First-principles data

Task: estimate the r²SCAN result for a (3-1-21)-oriented surface of rhombohedral Cd2GeO4 (space group R-3) (remark: perhaps lowered by a distortion).
Answer: surface energy 0.95 J/m2

Q: What does r²SCAN+rVV10 with HSE06 band edges give for Se on W's site in W3Se4S2 (space group P-6m2) (site 2h at 1/3 2/3 0.32, in the growth that favours it most) (remark: further charges may be stable; The perfect crystal gains by a distortion that a defect or a carrier set off in another calculation, so it is probably unstable at 0 K, and these numbers are for the undistorted form)?
A: The formation energy with Fermi level in mid gap is 3.42 eV.

Task: estimate the PBEsol+DMFT result for Mn2FePtNi4 (space group Cmmm).
Answer: theoretical band gap 0.00 eV

Task: estimate the r²SCAN + spin-orbit coupling result for rhombohedral Sc4CoRh2In (space group R-3m).
Answer: orbital moments (spins along c, Co) 0.044 μB and orbital moments (spins along a, Co) 0.044 μB

Task: estimate the PBEsol+DMFT result for orthorhombic Ni2Co5Cu (space group Cmmm).
Answer: largest lasting moment of a d shell in the paramagnet 0.920 μB, largest instantaneous moment of a d shell 1.637 μB and mass enhancement of the quasiparticles 2.390

Q: What does BEEF-vdW give for CsCdBi (space group P4/nmm) (+3.6% shear strain between [100] and [001])?
A: The density of states within about 0.2 eV of the Fermi level is 0.134 states/eV per atom.

Task: estimate the r²SCAN result for tetragonal Sn5C4Ge (space group I-4).
Answer: electron effective mass 0.04 m_e

Q: What does r²SCAN+rVV10 give for a film of cubic YPt3(110) on orthorhombic La2TiO5(100)?
A: The shortest distance across is 2.36 Å and the interface dipole is 0.20 eV.

Task: estimate the r²SCAN result for monoclinic Tm(SeO3)F (space group P21/c) (evaluated at temperature T = 600 K).
Answer: lattice thermal conductivity (a) 2.0 W/(m K), lattice thermal conductivity (b) 1.5 W/(m K) and lattice thermal conductivity (c) 1.5 W/(m K)

Task: estimate the SevenNet-l3i5 (machine-learned potential) result for tetragonal Sr2Au3AlPb4 (space group P-4m2) (remark: without LO-TO splitting).
Answer: highest zone-center phonon 182 cm-1

Task: estimate the r²SCAN+rVV10 result for rhombohedral Ca3Te2 (space group R-3m).
Answer: states at Fermi level with spin-orbit coupling 0.25 per eV per atom

Task: estimate the r²SCAN+rVV10 result for trigonal ZnRe2O8 (space group P-3m1).
Answer: mean Bader basin volume (Zn) 8.3 Å³, mean Bader basin volume (Re) 11.6 Å³ and mean Bader basin volume (O) 17.0 Å³